1. Ta3C2O2 [R-3m, #166]: r²SCAN+rVV10 net moment 0.00 μB/formula unit
2. Mn3CoLiO8 [R-3m, #166]: PBE+U (remark: another spin order may be lower) total magnetic moment 9.00 μB/formula unit
3. Co2In2Si3 [R-3m]: r²SCAN (remark: the magnetic order is undecided) net moment per formula unit 0.3 μB
4. L21 MnRh2Ge: optB88-vdW (remark: in its own antiferromagnetic order) total spin moment 0.00 μB per formula unit
5. FeMn10Ge9N20 [I-4, #82]: r²SCAN magnetic moment 4.0 μB/formula unit
6. Nb10C7 [C2/m, #12]: r²SCAN net magnetic moment 0.00 μB/formula unit
7. ZrAgNS [Pmn21, #31]: r²SCAN total spin moment 0.00 μB per formula unit
8. Ni2Ti2N3F3 [R3]: PBEsol net moment 0.00 μB/formula unit
9. Ba2KPCl2 [P63mc, #186]: r²SCAN+rVV10 magnetic moment per formula unit 0.00 μB
10. LiNa3F4 [R-3m, #166]: r²SCAN total spin moment 0.00 μB/formula unit
11. WMoB8 [P-6m2]: r²SCAN net magnetic moment 0.00 μB per formula unit
12. Zn3CuRh2U3 [P-62m, #189]: r²SCAN (remark: the magnetic order is undecided) total spin moment per formula unit 7.54 μB